Computed values

AuCu3-type Tl3Y(111) was studied in r2SCAN, where its work function equals 3.78 eV. Ga2Pt4Na(211) (P42/mnm) was studied in r2SCAN, where its work function equals 4.59 eV. Within r2SCAN, Co2FeGe2(101) (Pmma) (terminated by Ge over FeCo) is found to have a work function of 4.55 eV. Within PBEsol, PdFeSb4(010) (P21/c) (film 6.4 angstroms in thickness) (remark: doubtful: the cells may differ in a second way, such as a distortion that only some of them made, so their differences needn't come from the stated change) is found to have a work function of 4.52 eV.